Y2MgIn9 in P4/mmm, #123 by r2SCAN -> ρλ along the worst axis 13.1 ×10⁻¹⁶ Ω m²
Ta6W2Mo in C2/m, #12 by r2SCAN -> ρλ along the worst axis 10.4 ×10⁻¹⁶ Ω m²
ZnAl2 in P-3m1, #164 by r2SCAN -> ρλ along the worst axis 6.35 ×10⁻¹⁶ Ω m²
CaMgBi2 in P4/nmm by r2SCAN+rVV10 -> ρλ along the worst axis 314 ×10⁻¹⁶ Ω m²
La4N3F in Cmmm, #65 by r2SCAN -> ρλ along the worst axis 19.7 ×10⁻¹⁶ Ω m²
TmZn5 in P63/mmc by r2SCAN -> ρλ along the worst axis 27.3 ×10⁻¹⁶ Ω m²
Pd3InSn2 in P21/m by r2SCAN -> ρλ along the worst axis 43.6 ×10⁻¹⁶ Ω m²
BaLa5In4 in P4/mmm, #123 by r2SCAN -> ρλ along the worst axis 159 ×10⁻¹⁶ Ω m²
Sc5Si2Sb in I4/mcm by r2SCAN -> ρλ along the worst axis 36.0 ×10⁻¹⁶ Ω m², transport spin polarization Pt 2 %
Ca2PdZn2 in C2/c, #15 by r2SCAN -> ρλ along the worst axis 24.1 ×10⁻¹⁶ Ω m²
BaZn2Sn2 in I4/mmm, #139 by r2SCAN -> ρλ along the worst axis 46.6 ×10⁻¹⁶ Ω m²
MnCu3 in Pmmn by r2SCAN -> ρλ along the worst axis 11.0 ×10⁻¹⁶ Ω m², transport spin polarization Pt 51 %
YAuZn3 in Cmcm, #63 by r2SCAN -> ρλ along the worst axis 13.9 ×10⁻¹⁶ Ω m²
UAm2N4 in Pbam, #55 by r2SCAN -> ρλ along the worst axis 55.8 ×10⁻¹⁶ Ω m², transport spin polarization Pt 100 %
Zr2AgZn in P4mm by r2SCAN -> ρλ along the worst axis 20.1 ×10⁻¹⁶ Ω m²
MnRh2Al8 in Immm by r2SCAN -> ρλ along the worst axis 68.7 ×10⁻¹⁶ Ω m²
CrRuSb6 in C2/m by r2SCAN+rVV10 -> ρλ along the worst axis 59.4 ×10⁻¹⁶ Ω m², transport spin polarization Pt -2 %
manganese(II) phosphide in Pnma, #62 by r2SCAN -> ρλ along the worst axis 56.4 ×10⁻¹⁶ Ω m²
BaRuIrGe2 in I-4m2, #119 by r2SCAN -> ρλ along the worst axis 30.6 ×10⁻¹⁶ Ω m²
Li3Cr2ZrS6 in C2/m by r2SCAN -> ρλ along the worst axis 106 ×10⁻¹⁶ Ω m²
V5Sb4 in I4/m by r2SCAN -> ρλ along the worst axis 177 ×10⁻¹⁶ Ω m², transport spin polarization Pt -39 %
Hf7Pt3 in P6_3mc, #186 by r2SCAN -> ρλ along the worst axis 31.0 ×10⁻¹⁶ Ω m²
LaPd2SnSb in P4/nmm, #129 by r2SCAN -> ρλ along the worst axis 41.2 ×10⁻¹⁶ Ω m²
Ca3Pd4Ge4 in Immm, #71 by r2SCAN -> ρλ along the worst axis 35.4 ×10⁻¹⁶ Ω m²